Calculations on brannerite UTi2O6 with PBE yield a unit-cell volume of 227.0 Å³ and a number of atoms in the cell of 18.
With RPBE, we obtain for CoNiSn4 (P4/mmm) a unit-cell volume of 125.0 Å³, a number of atoms in the cell of 6 and a volume per atom of 20.83 Å³.